Computed values

With r²SCAN+rVV10, we obtain for the Ra(NO₃)₂ (001) surface (space group P-1, no. 2) a specific surface energy of 0.26 J/m².
Calculations on NiCu (space group P-3m1, no. 164) with r2SCAN yield a net magnetization of 0.00 μ_B/atom.